Calculated properties

When Ba2GaGeN in P21/m is calculated with HSE06, the calculated Eg (direct) is 0.80 eV.
We ran r2SCAN on lanthanum hopping between interstitial positions in InP (indium monophosphide) (q=+3) and found that its Em (3D) is 0.85 eV.